[PET-OMat-S (machine-learned potential)] MnFe₂ (Fmmm): cell volume (Z = 4) = 134.8 Å³, volume per atom = 11.23 Å³
[DFT (PBEsol)] Al₄SnSiSe₂ (I4̄): unit cell volume (16 atoms) = 398.8 Å³, volume per atom = 24.93 Å³